| Crystal | Symmetry | Case | Functional | Remark | Result | measured |
|---|---|---|---|---|---|---|
| Mg(NO3)2·2H2O | #14 | - | r²SCAN+rVV10 | - | single-crystal elastic constant C44 23.8 GPa; single-crystal elastic constant C55 26.4 GPa; single-crystal elastic constant C66 14.4 GPa; single-crystal elastic constant C15 5.2 GPa; single-crystal elastic constant C25 -0.9 GPa; single-crystal elastic constant C35 2.4 GPa | - |
| Ti(0001) contact to HfSe2 monolayer | - | - | r²SCAN+rVV10 with HSE06 band edges | the sheet didn't stay whole; this method failed a lab check: a barrier's change between two contacts, against spectra | n-type Schottky barrier height 0.426 eV; p-type Schottky barrier height 0.710 eV | - |
| Bi1 Lu1 O4 | #13 | negative charge carriers (e⁻) | r²SCAN + SOC | The undoped crystal's own electrons and holes change the coefficient by 10 μV/K or more up to 10¹⁸ per cm³ at 900 K, and the second set's often at heavier doping and lower temperature too. Those values hang on the gap, and on giving electrons and holes the same relaxation time. r2SCAN usually makes a gap too narrow. HSE06 gives these bands a gap of 2.06 eV | maximum PF/τ at 300 K 2.3 ×10¹⁰ W/(m K² s); maximum PF/τ at 600 K 6.3 ×10¹⁰ W/(m K² s); maximum PF/τ at 900 K 11 ×10¹⁰ W/(m K² s) | - |
| interface between C49-TiSi2 and Si(001), with Pt segregation | - | - | r²SCAN with HSE06 band edges | this method failed its lab check | n-type Schottky barrier height 0.95 eV; p-type Schottky barrier height 0.17 eV | - |
| Ag2 Se3 Si1 | #14 | - | r2SCAN meta-GGA | - | E_above_hull 18 meV atom⁻¹; cohesion energy 3.33 eV atom⁻¹; theoretical density 5.46 g/cm³ | - |
| Bi6 La5 Y1 | #12 | - | r²SCAN+rVV10 | - | La-5d N(EF) per eV per La atom 0.089; La-4f N(EF) per eV per La atom 0.023; Y-4d N(EF) per eV per Y atom 0.074; Bi-6s N(EF) per eV per Bi atom 0.00; Bi-6p N(EF) per eV per Bi atom 0.068 | - |
| Ba1 Ca1 Pd4 Si4 | #51 | (001) facet | r2SCAN meta-GGA | - | surface energy 0.87 J m-2 | - |
| La2RuRhB2N2 | P-4m2 | - | r2SCAN meta-GGA | - | La-5d N(EF) per eV per La atom 0.24; La-4f N(EF) per eV per La atom 0.031; Ru-4d N(EF) per eV per Ru atom 0.67; Rh-4d N(EF) per eV per Rh atom 0.50; B-2p N(EF) per eV per B atom 0.17; N-2p N(EF) per eV per N atom 0.050 | - |
| Hf1 Li1 N1 O1 | #187 | - | PET-MAD-S 1.6 (machine-learned potential) | - | softest optical mode frequency at q = 0 (negative if unstable) 264.6 cm-1; directionally averaged lattice thermal conductivity κL at 300 K 36.97 W/m-K; κ_lat ⊥ c at 300 K 29.64 W/m-K; κL,c(300 K) 51.62 W/m-K; orientation-averaged phonon thermal conductivity at 300 K for isotopically pure material 37.33 W/m-K | - |
| B2 Ge2 O5 | #1 | 600 K | r2SCAN meta-GGA | - | median speed of heat-carrying phonons along the lowest-κ direction 1.7 km/s; median lifetime of phonons carrying heat along the worst-conducting direction 6.8 ps | - |
| Cr4 Ge1 In1 N2 | #187 | - | r2SCAN meta-GGA | - | density of electronic states at εF 0.39 per eV per atom | - |
| Fe1 Ge2 In3 La3 | #189 | - | r2SCAN meta-GGA | - | plasma energy 1.63 eV; vF,rms 2.54 ×10⁵ m/s; ρ0λ product 48.7 ×10⁻¹⁶ Ω m²; smallest principal plasma frequency 1.49 eV; max. plasma freq. 1.87 eV; product of resistivity and electron mean free path along the most favourable axis 37.0 ×10⁻¹⁶ Ω m² | - |
| carborundum | #156 | - | GFN1-xTB (tight binding) | - | harmonic average of the effective mass of holes over crystal directions 0.940 mₑ | SiC (6H, P63mc): hole mass = 1 m_e (single overall value) |
| B4 Co2 Ti1 | #71 | (011) facet, outermost layer half a layer of Ti, subsurface Co | r2SCAN meta-GGA | - | electron work function 4.08 eV | - |
| Mg-Si-O-N glass (cation ratio Mg:Si = 53:47, N/(N+O) = 0.05) | - | - | HSE06 hybrid DFT | a learned potential made the glass | calculated bandgap with tail states 4.836 eV | - |
| Cs2 S3 Se1 Y2 | #156 | - | r²SCAN+rVV10 | - | ab-plane hole mass 0.68 mₑ | - |